crystal	space group	case	theory	calculated E_g [eV]
In4AlP3N2	Cm	-	GGA-PBEsol	0.00
trigonal RuAl₃Co₂ intermetallic	#156	-	rSCAN	0.00
cubic barium copper titanium oxide BaCu₃Ti₄O₁₂	#204	-	HSE06	3.24
tetragonal Sc₅Pd₄Zn intermetallic	#123	(101) facet, 9.6 Å film	HSE06	0.00
tetragonal MnGaSn intermetallic	#139	(001) facet, 6.1 Å film	PBEsol+DMFT	0.00
monoclinic strontium calcium lead telluride Sr₂CaPbTe₄	#10	+1% uniaxial strain along [001]	evGW0@r2SCAN	3.03
rhombohedral manganese hafnium fluoride MnHfF₆	#148	(101̄0) facet, 6.7 Å film	HISS	6.73
monoclinic Bi₃SbSe₆	#11	-	r2SCAN+rVV10	1.19
cubic Cs₂RbAsF₆	#225	-	DD-RSH-CAM	8.31
K3Sc2TiTe6	C2/m	-	HSE06	1.37
monoclinic sodium iron platinum oxide Na₄FePtO₆	#5	-	HSE06	0.51
monoclinic C₆H₁₀N₂Na₂O₁₀S₂Zn	#14	-	HSE06	6.16
cubic TaRh₂Zn intermetallic	#225	-	HSEsol+SOC	0.00
Mn6OF11	Amm2	-	r2SCAN+U	0.00
rhombohedral La₈GeSb₃Te₄	#166	-	r2SCAN+rVV10	0.00
tetragonal La₂O₂Te (lanthanum oxytelluride)	#139	-	HSEsol	2.76